First-principles data

C10H14N8O4S2 [P2_1/c, no. 14], F atom occupying an O lattice site (F_O), 4e (0.41, 0.54, 0.65), μ_i from equilibrium with the host's decomposition phases | r²SCAN+rVV10 with HSE06 band edges | formation energy with Fermi level in mid gap 2.18 eV